Simulation summary

* Sn2TiS2Se4 (P-3m1): HSE06 calculated lowest direct bandgap 0.927 eV
* a-Ta0.62Si0.38O2.31: r2SCAN+rVV10 (remark: a learned potential made the glass; this method failed its lab check; its conductivities tend to be low) 100 K thermal conductivity by the Allen-Feldman (AF) method 0.343 W/m-K, 150 K thermal conductivity by the Allen-Feldman (AF) method 0.456 W/m-K, 200 K thermal conductivity by the Allen-Feldman (AF) method 0.534 W/m-K, 250 K thermal conductivity by the Allen-Feldman (AF) method 0.593 W/m-K, 400 K thermal conductivity by the Allen-Feldman (AF) method 0.702 W/m-K, 500 K thermal conductivity by the Allen-Feldman (AF) method 0.742 W/m-K
* FeB-type HfSi (Pnma), dilute Sb solute: r2SCAN (remark: it replaces Si) ΔH_sol at saturation 1.58 eV, ΔV 10.7 Å³ per solute atom
* WCuAl2 (Cmmm): r2SCAN resistivity–mean free path product along the worst axis 11.8 ×10⁻¹⁶ Ω m²